itsiite (Ba2CaSi4B2O14), hole carriers by r2SCAN with spin–orbit coupling (remark: The holes are so heavy that they may hop rather than move in bands, which the calculation assumes) -> Seebeck coefficient at room temperature and a carrier concentration of 1e+18 cm⁻³ 778 uV/K, Seebeck coefficient at room temperature and a carrier concentration of 1e+19 cm⁻³ 580 uV/K, Seebeck coefficient at room temperature and a carrier concentration of 1e+20 cm⁻³ 382 uV/K, Seebeck coefficient at room temperature and a carrier concentration of 1e+21 cm⁻³ 194 uV/K
RbLi2PuCl6 (R-3, No. 148) by r2SCAN+U -> mean Bader effective charge QB of Rb 0.90 e, mean Bader effective charge QB of Li 0.92 e, mean Bader effective charge QB of Pu 2.06 e, mean Bader effective charge QB of Cl -0.80 e
Cu2HgIn2S5 (Cm, No. 8) by r²SCAN (remark: may be too low, without LO-TO splitting) -> frequency of the highest phonon mode 338 cm-1
MgIn (Cm, No. 8) by r²SCAN -> absorption cross section per particle volume (C_abs/V) for a small sphere immersed in water, 400 to 700 nm 4.4 μm²/μm³, absorption cross section per particle volume (C_abs/V) for a small sphere immersed in water, 700 to 1350 nm 1.2 μm²/μm³
Pd4Ge (P-1, No. 2) by r²SCAN -> bulk elastic modulus 164 GPa
RbNdS2 (R-3m, No. 166) by HSE (remark: 4f levels left out) -> calculated band gap Eg 3.12 eV
Ba2HfSe4 (I4/mmm) by MACE-MPA-0 (machine-learned potential) (remark: without LO-TO splitting) -> highest-frequency Γ mode without LO–TO splitting 202 cm-1
VPd5Pt4 (C2/m, No. 12) by r²SCAN -> formation energy -0.22 eV/atom
LaMgIrGe2 (I-4m2) by r²SCAN -> worst-axis resistivity scaling figure of merit ρ0 × λ 22.4 ×10⁻¹⁶ Ω m²
Fd-3m NdMg2(110) on P4/nmm LaCuOSe(100) by r2SCAN+rVV10 (remark: this method failed a lab check: work of separation) -> work of separation (WoS) 1.57 J/m2
Ba2EuReO6 (Fm-3m, No. 225) by r²SCAN -> saturation magnetic polarisation Js 0.61 T, spin polarization at the Fermi level 100 %
LiFeCr4S8 (F-43m, No. 216) by r²SCAN -> formation energy -1.05 eV/atom